We ran PET-OMat-S (machine-learned potential) on Ni4 Pb1 Zn1 [P-6m2] and found that its cell volume V is 80.93 Å³ and its number of formula units Z is 1.

When Hf3 Sb4 Y4 Zr1 [C2/m] is calculated with PET-OMat-S (machine-learned potential), the cell volume V is 602.6 Å³ and the number of formula units Z is 2.

When hetaerolite (ZnMn2O4) is calculated with r2SCAN0, the cell volume V (28 atoms) is 297.1 Å³.

We ran PET-OMat-S (machine-learned potential) on Ir5 V1 [Cmmm] and found that its cell volume V (Z = 2) is 171.0 Å³.